Computed values

1. tetragonal NiCo₂CrN (P4/mmm): BEEF-vdW volume of the conventional unit cell 53.15 Å³, number of formula units Z 1
2. tetragonal ThSbS (P4/nmm): AM05 volume of the conventional unit cell 144.6 Å³, number of atoms in the cell 6
3. cubic Zn₃Sr₃Sb₄ (I4̄3d): r2SCAN+rVV10 volume of the conventional unit cell 1051 Å³, number of atoms in the cell 40
4. hexagonal WAs₂ (P6̄m2): SCAN volume of the conventional unit cell (3 atoms) 56.25 Å³, volume per atom 18.75 Å³
5. monoclinic InAlSc₈N₁₀ (P2/m): DFT (LDA) volume of the conventional unit cell (20 atoms) 215.9 Å³, volume per atom 10.79 Å³
6. rhombohedral ZnNi₄LiGe₂ (R3̄m): DFT-r2SCAN volume of the conventional unit cell (hexagonal axes) 276.2 Å³, number of atoms in the cell 24
7. BaCaSe2 (R-3m): DFT-HSE06 volume of the conventional unit cell (hexagonal axes) 373.2 Å³, number of atoms in the cell 12
8. tetragonal CrVTa₈C₈ (P4/m): PET-OMat-S (machine-learned potential) volume of the conventional unit cell (18 atoms) 213.2 Å³, volume per atom 11.85 Å³
9. Tl2MnTeO6 (P-31c): r2SCAN+rVV10 volume of the conventional unit cell 323.8 Å³, number of atoms in the cell 20
10. orthorhombic GaAg₃Sr₄ (Pmm2): PET-MAD-S 1.6 (machine-learned potential) volume of the conventional unit cell 251.9 Å³, number of formula units Z 1
11. Ti2InC (P63/mmc): DFT-r2SCAN volume of the conventional unit cell (8 atoms) 120.1 Å³
12. orthorhombic C₂H₃N₅O₂ (P2₁2₁2₁): DFT (LDA) volume of the conventional unit cell (Z = 4) 422.9 Å³
13. tetragonal Bi₂Al₄SeS (I4̄m2): SevenNet-0 (machine-learned potential) volume of the conventional unit cell 363.7 Å³, number of formula units Z 2
14. MgZn3S2Se2 (Cmm2): PET-OMat-S+D3(BJ) (machine-learned potential) volume of the conventional unit cell 347.9 Å³, number of formula units Z 2
15. Ni8Li3Cu (P-3m1): r2SCAN+rVV10 volume of the conventional unit cell (Z = 1) 128.8 Å³
16. orthorhombic CrAsO₄ (Cmcm): DFT-PBEsol (remark: not the ground state) volume of the conventional unit cell 265.6 Å³, number of formula units Z 4
17. tetragonal Ba₃GeS₄ (P4/mmm): MACE-MPA-0 (machine-learned potential) volume of the conventional unit cell (8 atoms) 248.4 Å³
18. Y4Pd3Ga16 (P4/mmm): DFT-r2SCAN volume of the conventional unit cell 419.1 Å³, number of formula units Z 1, volume per atom 18.22 Å³
19. Ag2HgGeTe4 (I-42m): N12 volume of the conventional unit cell (Z = 2) 509.6 Å³
20. monoclinic Fe₂MoTiAs₄ (Pm): PET-OMat-S (machine-learned potential) volume of the conventional unit cell 125.1 Å³, number of formula units Z 1
21. monoclinic Re₂CaSrO₆ (P2₁/m): DFT-r2SCAN volume of the conventional unit cell (20 atoms) 242.4 Å³, volume per atom 12.12 Å³
22. cubic InIr₇ (Fm3̄m): DFT-HSE06 volume of the conventional unit cell (32 atoms) 465.3 Å³
23. rhombohedral SnInTe₂ (R3̄m): DFT-r2SCAN volume of the conventional unit cell (hexagonal axes) 375.0 Å³, number of atoms in the cell 12
24. tetragonal Ta₇Nb (P4/mmm): PET-OMat-S (machine-learned potential) volume of the conventional unit cell 146.1 Å³, number of formula units Z 1